RbCoOs2O8 (C2/m); r²SCAN+U; Rb 4p electron count per atom (filled states): 6.0; mean energy of the filled rubidium 4p states measured from the Fermi level: -10.90 eV; Co 3d electron count per atom (filled states): 7.1; mean energy of the filled cobalt 3d states measured from the Fermi level: -4.05 eV; Os 5d electron count per atom (filled states): 5.0; mean energy of the filled osmium 5d states measured from the Fermi level: -6.90 eV
ScHf3Pt4 (Pm); r2SCAN meta-GGA; electric field gradient V_zz at Sc: 2.21 ×10²¹ V/m²; electric field gradient asymmetry η at the scandium nucleus: 0.90; magnitude of C_Q(Sc): 11.8 MHz; highest Sc NQR frequency: 2.30 MHz
CuNbO3F (P-1); HSE06 hybrid DFT; max abs(m) in Cu atomic spheres: 0.77 μB; max abs(m) in O atomic spheres: 0.11 μB
ScCuAs2 (P4/nmm); r2SCAN meta-GGA; DOS at E_F: 0.20 per eV per atom
Zr2TiPtS8 (P2/m), +2.4% uniaxial strain along [010]; SevenNet-l3i5+D3(BJ) (machine-learned potential); E(ε) − E(0): 4.083 meV/atom; uniaxial stress (tension positive): 2.774 GPa
Pd3Pt2Cu (P4/mmm); r2SCAN meta-GGA; elastic stiffness C11: 316 GPa; elastic stiffness C12: 134 GPa; elastic stiffness C13: 183 GPa; elastic stiffness C33: 239 GPa; elastic stiffness C44: 86.0 GPa; elastic stiffness C66: 41.4 GPa
Ca3PdZn2 (Pnma); r2SCAN meta-GGA; ρ × λ (worst axis): 28.8 ×10⁻¹⁶ Ω m²
SnO2 (Fdd2); r²SCAN+rVV10; ΔH_f: -1.4 eV per atom [observed: SnO2 (tetragonal, P42/mnm): formation enthalpy = -580.7 kJ/mol, or -2.006 eV/atom (298 K)]
Sr2LuRhO6 (P21/c); r2SCAN meta-GGA; local magnetic moment on Rh: 0.92 μB
EuCr2As2 (I4/mmm); r2SCAN meta-GGA (remark: metallic, and in good metals electrons carry most of the heat); ratio of bulk modulus to shear modulus: 1.97; P-wave velocity V_P: 3.91 km/s; sound velocity v_T (shear mode): 2.15 km/s; average sound speed v_avg: 2.40 km/s; Debye temperature θ_D: 263 K; amorphous limit of the lattice thermal conductivity: 0.62 W/(m·K)
CaPd2In7 (I4/mmm), (100) face, film 9.2 angstroms in thickness; r²SCAN+SOC; vacuum work function: 4.1 eV
β-YF3-type SmF3, temperature: 300 K; r2SCAN meta-GGA; phonon thermal conductivity: 4.5 W/(m·K); isotopically pure κ_ph: 4.6 W/(m·K); lattice thermal conductivity of a polycrystal with 100 nm grains: 3.4 W/(m·K); lattice thermal diffusivity α_L: 1.6 mm²/s; volumetric heat capacity at constant volume: 2.81 MJ/(m³ K); heat-capacity-weighted anharmonic phonon linewidth as a percentage of frequency: 2.6